Simulation summary

FeAl in Pm-3m was studied in LDA (VWN) (remark: other calculations of this phase find no net moment), where its total magnetic moment equals 0.66 μB per formula unit.
Within PBEsol+SOC, FeCo4Pt in P6/mmm is found to have a total magnetic moment of 9.81 μB per formula unit.
Within DFT (r2SCAN), PdYbAs in P-62m is found to have a total magnetic moment of 0.40 μB per formula unit.
Within r2SCAN+rVV10, SrTeO4 in Pbcn is found to have a total magnetic moment of 0.00 μB per formula unit.
CoGa2Al6 in P-62m was studied in DFT (r2SCAN), where its total magnetic moment equals 0.00 μB per formula unit.
Within r2SCAN+rVV10, Cu2KSe2 in I4/mmm is found to have a total magnetic moment of 0.00 μB per formula unit.
SnNiF6 in R-3 was studied in DFT (PBEsol) (remark: other calculations of this phase find no net moment), where its total magnetic moment equals 2.0 μB per formula unit.
Nd3ScO6 in R-3 was studied in DFT (r2SCAN) (remark: 4f moments left out), where its total magnetic moment equals 0.00 μB per formula unit.
CoCu3 in Pmm2 was studied in rSCAN (remark: another spin order may be lower), where its total magnetic moment equals 1.84 μB per formula unit.
Within DFT (PBE), V2Hf3Se8Te2 in P3m1 (remark: another spin order may be lower) is found to have a total magnetic moment of 2.31 μB per formula unit.
Within DFT (r2SCAN), AlSi3N in Cc is found to have a total magnetic moment of 0.00 μB per formula unit.
Within DFT (r2SCAN), Co5PaP2 in Immm is found to have a total magnetic moment of 0.87 μB per formula unit.
Within DFT (r2SCAN), PuHg2F4 in C2/m is found to have a total magnetic moment of 0.00 μB per formula unit.
V2CePbO8 in I-4m2 was studied in r2SCAN+U+rVV10, where its total magnetic moment equals 0.00 μB per formula unit.
Within DFT (r2SCAN), Ta4Mn3Fe in Pmmm is found to have a total magnetic moment of 0.78 μB per formula unit.
WZr15Ca16O48 in P-1 was studied in r2SCAN0 (remark: the magnetic order is undecided), where its total magnetic moment equals 2.00 μB per formula unit.